BaMg3(P2O7)2 in No. 14 by r2SCAN → V_zz(Ba) 6.57 ×10²¹ V/m², EFG asymmetry parameter η at the Ba site 0.95, Ba quadrupolar coupling constant C_Q (absolute value) 37.5 MHz, highest zero-field quadrupole resonance frequency of the Ba nuclei 21.4 MHz
C12H32N2O9 in C2 by r2SCAN+rVV10 → V_zz(N) 2.21 ×10²¹ V/m², EFG asymmetry parameter η at the N site 0.19, N quadrupolar coupling constant C_Q (absolute value) 1.09 MHz, highest zero-field quadrupole resonance frequency of the N nuclei 0.873 MHz
ordered Y3GeTe0.5Se1.5 in No. 12 by r2SCAN+rVV10 → V_zz(Ge) 0.72 ×10²¹ V/m², EFG asymmetry parameter η at the Ge site 0.66, Ge quadrupolar coupling constant C_Q (absolute value) 3.39 MHz, highest zero-field quadrupole resonance frequency of the Ge nuclei 0.545 MHz, V_zz(Te) 2.64 ×10²¹ V/m², EFG asymmetry parameter η at the Te site 0.66
BaYZn3CoO7 in No. 36 by r2SCAN+U → V_zz(Co) 17.9 ×10²¹ V/m², EFG asymmetry parameter η at the Co site 0.14, Co quadrupolar coupling constant C_Q (absolute value) 182 MHz, highest zero-field quadrupole resonance frequency of the Co nuclei 39.0 MHz